First-principles data

## V2S3 in No. 167
PBEsol results
lowest optical phonon frequency at Γ (imaginary shown as negative): 139.7 cm-1

## Ga5P2As2Sb in R3m, +0.5% biaxial strain in the (10-10) plane
PET-OMAD-S (machine-learned potential) results
lowest optical phonon frequency at Γ (imaginary shown as negative): 37.64 cm-1